Simulation summary

Formula, Space group, System, Functional, Remark, Result
RhCdAuZn3, I4/mmm, -, hybrid DFT (HSE06), -, calculated energy band gap 0.00 eV
GaAl4As4Sb, I-4m2, -, DFT (r2SCAN), -, lowest Γ-point phonon frequency excluding acoustic modes (imaginary reported as negative) 61.97 1/cm
CuAu-ordered GaAlN2, -, free carriers (electrons), r2SCAN + SOC, -, thermoelectric power at 900 K and a carrier density of 1e+18 cm⁻³ -472 μV/K; thermoelectric power at 900 K and a carrier density of 1e+19 cm⁻³ -279 μV/K; thermoelectric power at 900 K and a carrier density of 1e+20 cm⁻³ -120 μV/K
ScMn6Al2Ge4, P-6m2, FM ordering, DFT (LDA), -, density of states within about 0.4 eV of the Fermi energy 0.918 states/eV per atom; spin polarisation near the Fermi level 36.08 %; maximum atom-resolved spin moment 1.403 Bohr magnetons
BaAsO3, Fm-3m, -, v2-sregTM, -, effective mass of electrons 0.26 m_0
Y2ZnRhO6, P21/c, -, r2SCAN shifted to the HSE06 gap, -, "refractive index at 589 nm for light polarized along b 1.29; n (λ = 589 nm, E at 49° to a) 1.64; n at 589 nm along the indicatrix axis 14° from the crystallographic c axis 2.83"
Mg4ZnGa, P4/mmm, -, DFT (r2SCAN), -, Mg–Zn nearest-neighbor distance 2.83 Å; Mg–Ga nearest-neighbor distance 2.88 Å
K3ErSi3O8(OH)2, Pnma, "Zr dopant on an Er site (Zr(Er)), growth conditions most conducive to defect formation", r2SCAN with HSE06 band edges, further charges may be stable, ΔH_f (E_F = E_VBM + E_g/2) 0.26 eV
Ti5Ga3, P63/mcm, -, DFT (r2SCAN), -, number of electrons in occupied 3d states per Ti atom 2.8; band center ε_3d − E_F of occupied Ti states -1.20 eV; number of electrons in occupied 4s states per Ga atom 1.2; band center ε_4s − E_F of occupied Ga states -6.46 eV; number of electrons in occupied 4p states per Ga atom 2.7; band center ε_4p − E_F of occupied Ga states -2.09 eV
BaMg2Ag2, I4/mmm, -, DFT (r2SCAN), -, absorption cross section per unit volume of a small sphere in water from 400 to 700 nm 32 μm²/μm³; absorption cross section per unit volume of a small sphere in water from 700 to 1350 nm 4.1 μm²/μm³
V8CN2, C2/m, -, DFT (r2SCAN), -, ε_2 at 3 eV excluding the intraband (Drude) term 21; ε_2 at 5 eV excluding the intraband (Drude) term 8.6
RuPd2Pt8, C2/m, -, DFT (r2SCAN), -, magnetic moment on the ruthenium atom 1.82 Bohr magnetons; magnetic moment on the palladium atom 0.28 Bohr magnetons